crystal, space group, functional, result
ZrSe2, P-3m1, CHGNet 0.3.0+D3(BJ) (machine-learned potential), cell volume V (Z = 1) 75.41 Å³
BaMg2Sb2, I4/mmm, DFT-PBEsol, conventional cell volume (10 atoms) 298.1 Å³
ZnMoF6, C2/m, r2SCAN+U+rVV10, unit cell volume 202.7 Å³; number of atoms in the cell 16
bixbyite In2O3, Ia-3, "PET-OMat (a learned potential that was trained on PBE), at its own relaxed structure and not DFT's", cell volume (Z = 16) 1092 Å³
Pt2AuCu2, C2/m, BEEF-vdW, unit cell volume (10 atoms) 151.5 Å³
Ta2S5, I4/mmm, PET-MAD-S 1.6 (machine-learned potential), unit cell volume 473.1 Å³; number of formula units Z 2; volume per atom 33.79 Å³
ZnHgS2, Pmn2_1, Stillinger-Weber (force field), unit cell volume (8 atoms) 178.9 Å³; volume per atom 22.36 Å³
CaRuC, P4/nmm, DFT-HSE06, volume of the conventional unit cell (6 atoms) 114.8 Å³; volume per atom 19.13 Å³
CdSn5Se6, Cmm2, rVV10, volume of the unit cell (Z = 2) 693.5 Å³
AgAl3AsPTe2, I212121, PET-OMat-S (machine-learned potential), cell volume V (32 atoms) 846.2 Å³
CoPt2NiSi4, Pm, SevenNet-l3i5 (machine-learned potential), unit cell volume 108.8 Å³; number of formula units Z 1; volume per atom 13.60 Å³
YScIn2N4, R-3m, DFT-r2SCAN, cell volume (hexagonal axes) 308.1 Å³; number of atoms in the cell 24; volume per atom 12.84 Å³
Mg8Pd2Ag, C2/m, DFT-r2SCAN, unit cell volume 413.8 Å³; number of atoms in the cell 22
SrLaIr, Cmcm, DFT (LDA), volume of the unit cell 368.4 Å³; number of formula units Z 4; volume per atom 30.70 Å³
Ca2BiI, R-3m, CAM-B3LYP, "unit cell volume (hexagonal axes, Z = 3) 435.8 Å³"
Mn5B2Si, I4/mcm, SevenNet-0 (machine-learned potential), unit cell volume 318.7 Å³; number of formula units Z 4; volume per atom 9.960 Å³